Pt (space group Fm-3m) / SCAN / unit cell volume: 59.16 Å³ / number of atoms in the cell: 4 / volume per atom: 14.79 Å³
AlTa5 (space group C2/m, no. 12) / r²SCAN / conventional cell volume (12 atoms): 213.1 Å³ / volume per atom: 17.76 Å³
Al4AsSb3 (space group P3m1, no. 156) / PBEsol / volume of the conventional unit cell: 221.3 Å³ / number of formula units Z: 1 / volume per atom: 27.66 Å³
ScLi2NaP2 (space group P-3m1, no. 164) / PBEsol / volume of the conventional unit cell: 98.26 Å³ / number of formula units Z: 1
PbPtF6 (space group R-3m) / HSE06 / unit-cell volume (hexagonal axes, 24 atoms): 335.8 Å³
Zn2HgMgO4 (space group I-42m, no. 121) / PBEsol / volume of the conventional unit cell: 208.3 Å³ / number of atoms in the cell: 16
Ti4CuAl5 (space group P-6m2) / HSE06 / volume of the conventional unit cell (10 atoms): 159.3 Å³
GaZn3Sr4 (space group Pmm2, no. 25) / LDA (remark: doubtful: it relaxed to a cell whose proportions differ from the given one's by over 8%) / cell volume (8 atoms): 226.2 Å³ / volume per atom: 28.28 Å³
cubic TiSrO3 / r²SCANh / unit-cell volume: 59.15 Å³ / number of atoms in the cell: 5 / volume per atom: 11.83 Å³
Fe2MgCu3O8 (space group R-3m, no. 166) / r²SCAN / unit cell volume (hexagonal axes, 42 atoms): 423.4 Å³
InTi2N (space group P63/mmc, no. 194) / SevenNet-0 (machine-learned potential) / unit cell volume: 116.6 Å³ / number of formula units Z: 2
Zr2Al2TeSe (space group P4mm, no. 99) / OFR2 / unit cell volume (6 atoms): 129.4 Å³
MnLiCsTe2 (space group I-4m2, no. 119) / r²SCAN (remark: not the ground state) / volume of the unit cell: 331.2 Å³ / number of atoms in the cell: 10
wurtzite ZnS / r²SCAN+D3 / unit cell volume (Z = 2): 77.16 Å³
AuNi4Hf (space group F-43m, no. 216) / PBEsol / unit cell volume (24 atoms): 303.9 Å³
PtRaCl6 (space group R-3m, no. 166) / BEEF-vdW / cell volume (hexagonal axes): 698.5 Å³ / number of atoms in the cell: 24